Crystal & Symmetry & Method & Real part of the dielectric function at 633 nm & Imaginary part of the relative permittivity at 633 nm \\
\hline
BaNb3S6 & P63/mcm & r2SCAN meta-GGA & 12 & 3.1 \\
La4AuAl12 & Im-3m, cubic & r2SCAN meta-GGA & -4.5 & 30 \\
Fe3Sn2S2 & R-3m, rhombohedral & r2SCAN meta-GGA & 2.1 & 20 \\
Na6Au7Cd16 & Fm-3m, cubic & r2SCAN meta-GGA & -18 & 18 \\
Mg8AuZn2 & C2/m, monoclinic & r2SCAN meta-GGA & -28 & 21 \\
LaPd7As2 & I4/mmm & r2SCAN meta-GGA & 7.5 & 16 \\
Ca5ZnGa4 & P4/mmm & r2SCAN meta-GGA & -10 & 9.8 \\
Sc2Pt3Sn & P-3m1, trigonal & r2SCAN meta-GGA & -5.7 & 11 \\
Ti4O3N & Pm-3m, cubic & r2SCAN meta-GGA & -18 & 9.2 \\
CuPd2S4 & Fd-3m, cubic & r2SCAN meta-GGA & 4.4 & 26 \\
rutile CrO2 & P42/mnm & r2SCAN+U & 1.2 & 2.3 \\
YMgGa4 & Immm, orthorhombic & r2SCAN meta-GGA & -3.7 & 34 \\
LaAuSi & Immm & r2SCAN meta-GGA & 2.7 & 13 \\
YNiSi & I4_1md, tetragonal & r2SCAN meta-GGA & -7.6 & 13 \\
CuNiCoS4 & Imma, orthorhombic & r2SCAN meta-GGA & 8.7 & 15 \\
Rh4Al & I4/m & r2SCAN meta-GGA & -21 & 37 \\
SrCaCu & C2/m, monoclinic & r2SCAN meta-GGA & -8.4 & 5.9 \\
Mo3Al4Ge2 & C2 & r2SCAN meta-GGA & 10 & 16 \\
Mg3Rh3Ga2B & P-62m, hexagonal & r2SCAN meta-GGA & 2.0 & 20 \\
La4Ni3Si & Pmm2, orthorhombic & r2SCAN meta-GGA & 1.2 & 22 \\
Y3Mg3Ag2Au & P-62m & r2SCAN meta-GGA & -9.5 & 17 \\
LaRhZn & C2/m, monoclinic & r2SCAN meta-GGA & -0.28 & 18 \\
Sc2Pt3Cu4 & C2/m, monoclinic & r2SCAN meta-GGA & 5.1 & 17 \\
La4NiAg3 & P4/mmm, tetragonal & r2SCAN meta-GGA & -2.1 & 15 \\
Mg3Ga2Al3 & P6_3/mmc, hexagonal & r2SCAN meta-GGA & -29 & 38 \\
Mg3NiPt2 & Cmmm, orthorhombic & r2SCAN meta-GGA & -9.1 & 18 \\
Hf2Ni2Ir4B & I4/mmm & r2SCAN meta-GGA & 17 & 28 \\
ZrPd6Te & P4/mmm, tetragonal & r2SCAN meta-GGA & 11 & 24 \\
CuAuIn & Imma & r2SCAN meta-GGA & -14 & 20 \\
LaAgBiO & P4/nmm & r2SCAN meta-GGA & 5.6 & 1.6 \\
SrZn3 & Pnma, orthorhombic & r2SCAN meta-GGA & -12 & 14 \\
ZrNiRhZn & F-43m, cubic & r2SCAN meta-GGA & 7.8 & 11 \\